Compound; Symmetry; System; Method; Remark; Result
EuNi2Ga3; Cmcm, no. 63; -; DFT (r2SCAN); -; "field gradient Vzz (Eu) -11.0 ×10²¹ V/m²; field gradient's asymmetry (Eu) 0.40; quadrupole coupling size (Eu) 240 MHz; highest NQR line (Eu) 70.0 MHz; field gradient Vzz (Ni) 1.70 ×10²¹ V/m²; field gradient's asymmetry (Ni) 0.72"
Rb3PmTb2Se6; C2/m, no. 12; -; r²SCAN+rVV10; -; "electron density of states mass 1.3 m_e; effective density of conduction states at 300 K 3.8e+19 per cm³; distance to the next conduction band 0.34 eV; hole mass 0.74 m_e; hole density of states mass 1.4 m_e; effective density of valence states at 300 K 4.3e+19 per cm³"
BaPd2Sb2; I4/mmm; -; r²SCAN+rVV10; -; states at Fermi level with spin-orbit coupling 0.39 per eV per atom
Cs2NaTlF6; Fm-3m, no. 225; -; DFT (r2SCAN); -; net magnetic moment 0.00 μB per atom
SrSn2O3; Pcca; electrons; HSE06 + spin-orbit coupling; -; "Seebeck coefficient at 600 K (doping 1e+18 per cm³) -652 μV/K; Seebeck coefficient at 600 K (doping 1e+19 per cm³) -454 μV/K; Seebeck coefficient at 600 K (doping 1e+20 per cm³) -259 μV/K; Seebeck coefficient at 600 K (doping 1e+21 per cm³) -86 μV/K"
RhSbSe4; -; P(Se) center (next to 1 Rh and 2 Sb) in a sheet, on 1 of 24 sublattice sites; DFT (r2SCAN); -; "net spin moment of the cell 1 μB; largest spin moment on one atom 0.283 μB"
TaNbTiSnS8; P-1; -; rVV10; -; formation energy -1.01 eV per atom
Sn2S; P63/mmc, no. 194; -; DFT (LDA); -; density of states within about 0.2 eV of the Fermi level 0.379 states/eV per atom
KLiCdSe2; P3m1, no. 156; -; r²SCAN+rVV10; -; "energy above hull 0.0 meV/atom; cohesive energy 3.04 eV/atom; density 4.09 g/cm³"
CdZn2O3; Cc, no. 9; -; DFT (r2SCAN); signs depend on the cell's orientation; "piezoelectric stress coefficient (e11) -0.76 C/m²; piezoelectric stress coefficient (e12) 0.82 C/m²; piezoelectric stress coefficient (e13) -0.01 C/m²; piezoelectric stress coefficient (e15) -0.50 C/m²; piezoelectric stress coefficient (e24) -0.50 C/m²; piezoelectric stress coefficient (e26) 0.75 C/m²"
BaSrCa2Zn; P4/mmm, no. 123; -; DFT (r2SCAN); -; volume 45.4 Å³ per atom
La2CoHfO6; P21/c, no. 14; V(O)× center; r²SCAN+U; -; change of the net moment by a vacancy 0.00 μB
CdHg5S4Te2; P3m1, no. 156; uniaxial strain ε = +2% along [11-20]; DFT-PBEsol; without LO-TO splitting; highest zone-center phonon frequency 269 cm⁻¹
Ag3Mo/a-HfO2; -; -; r²SCAN with HSE06 band edges; "a learned potential made the glass; doubtful"; hole barrier 3.848 eV
KClO2; Cmcm; -; hybrid DFT (HSE06); -; calculated band gap 3.97 eV
MnNi7; Fm-3m, no. 225; at 4 GPa; PBEsol+SOC; -; "density of states within about 0.2 eV of the Fermi level 1.245 states/eV per atom; largest spin moment on one atom 3.120 μB; largest orbital moment on one atom, in size 0.062 μB"